DFT (r2SCAN) predicts that YNi3Sn2 (space group P-62m, #189) has an energy above the ground-state hull of 7 meV per atom, a cohesive energy of 4.54 eV per atom, an electronic DOS g(EF) of 0.61 per eV per atom, a bare electronic specific heat coefficient γ of 8.58 mJ/(mol K²), a D_calc of 8.06 g/cm3 and a formation energy with SOC of -0.440 eV per atom.